Pr2Ti2O5S2 (space group I4/mmm) / DFT-PBEsol / conventional cell volume 333.0 Å³ / number of atoms in the cell 22
HgAgCuSiS4 (space group I-4) / PET-OMat-S+D3(BJ) (machine-learned potential) / unit cell volume (Z = 2) 325.0 Å³
cesium platinum carbide Cs2PtC2 (space group P-3m1) / DFT (LDA) / volume of the conventional unit cell (5 atoms) 134.3 Å³
CrZnP2O7 (space group P-1) / r2SCAN+U / unit cell volume (22 atoms) 244.4 Å³
cobalt iridium platinum silicide CoIr3Pt4Si4 (space group I-42m) / SevenNet-l3i5 (machine-learned potential) / unit cell volume (24 atoms) 348.7 Å³
Ga2GeSe4 (space group Cccm) / DFT-r2SCAN / unit-cell volume (Z = 4) 677.3 Å³ / volume per atom 24.19 Å³
MnNb2O6 (space group C2/m) / r2SCAN+U / unit cell volume 229.3 Å³ / number of atoms in the cell 18
lead silver oxide PbAg2O2 (space group I41/amd) / DFT-r2SCAN / unit-cell volume (20 atoms) 337.4 Å³
tantalum niobium carbide TaNb2C3 (space group Immm) / MACE-MPA-0 (machine-learned potential) / cell volume V 136.2 Å³ / number of atoms in the cell 12
MnFeGaO4 (space group Imma) / DFT-r2SCAN / unit-cell volume (Z = 4) 302.1 Å³
GeSi2C2Sn (space group P3m1) / PET-MAD-S 1.6 (machine-learned potential) / cell volume (6 atoms) 92.93 Å³
BaMgPt2In intermetallic (space group I-4m2) / DFT (LDA) / cell volume (Z = 2) 222.1 Å³
Hf3NbO8 (space group Cmmm) / DFT-r2SCAN / unit cell volume 256.0 Å³ / number of formula units Z 2
RaCo2P2 (space group I4/mmm) / DFT-r2SCAN / volume of the unit cell (Z = 2) 186.3 Å³
iron cobalt nitride Fe2Co2N (space group P4/mmm) / SevenNet-l3i5 (machine-learned potential) / cell volume V 51.58 Å³ / number of atoms in the cell 5
HfSc2LiO2N2 (space group R-3m) / r2SCAN+rVV10 / unit cell volume (hexagonal axes, Z = 3) 258.0 Å³
iridium indium germanide Ir3In3Ge4 (space group Im-3m) / DFT-r2SCAN / volume of the conventional unit cell 737.6 Å³ / number of formula units Z 4
La2GeI2 (space group R-3m) / vdW-DF3-opt2 / volume of the conventional unit cell (hexagonal axes) 550.6 Å³ / number of formula units Z 3
TlAgKCsCl6 (space group P4/nmm) / PET-MAD-S 1.6 (machine-learned potential) / conventional cell volume 584.2 Å³ / number of formula units Z 2
sodium lead phosphide NaPbP (space group P63mc) / DFT-r2SCAN / unit cell volume (6 atoms) 163.1 Å³
LiCuInAlSe4 (space group I-4) / PBEsol+D3 / cell volume V 362.0 Å³ / number of formula units Z 2 / volume per atom 22.62 Å³
Ga4PAsSb2 (space group Pmm2) / DFT-HSE06 / unit cell volume 200.9 Å³ / number of atoms in the cell 8 / volume per atom 25.11 Å³
CoPtCu6 intermetallic (space group P-6m2) / DFT-PBEsol / unit-cell volume 94.47 Å³ / number of formula units Z 1
KInZrBr6 (space group R3) / r2SCAN+rVV10 / cell volume (hexagonal axes) 864.3 Å³ / number of formula units Z 3 / volume per atom 32.01 Å³
lithium calcium nickel oxide LiCa3Ni8O16 (space group Pm) / DFT-r2SCAN / conventional cell volume (Z = 1) 264.6 Å³
Ca6PdAu5 (space group Cmmm) / DFT-r2SCAN / cell volume 555.2 Å³ / number of formula units Z 2 / volume per atom 23.13 Å³
NiPd5In4 intermetallic (space group C2/m) / DFT-HSE06 / unit-cell volume (20 atoms) 373.0 Å³ / volume per atom 18.65 Å³
Sn3NbSe6Te2 (space group P3m1) / r2SCAN+D3(BJ) / cell volume V 308.6 Å³ / number of atoms in the cell 12
Nb6CN2 (space group P-31m) / DFT-r2SCAN / unit-cell volume (Z = 1) 122.9 Å³ / volume per atom 13.66 Å³
KMg4Bi3 (space group R-3m) / PET-OMat-S (machine-learned potential) / volume of the unit cell (hexagonal axes) 797.5 Å³ / number of formula units Z 3
PbCuBr3 (space group Cmcm) / r2SCAN+rVV10 / volume of the conventional unit cell 541.2 Å³ / number of formula units Z 4
In2Sc5TiAg4 intermetallic (space group I4/mmm) / SevenNet-0 (machine-learned potential) (remark: doubtful: it relaxed to a cell whose proportions differ from the given one's by over 8%) / unit cell volume 498.9 Å³ / number of atoms in the cell 24 / volume per atom 20.79 Å³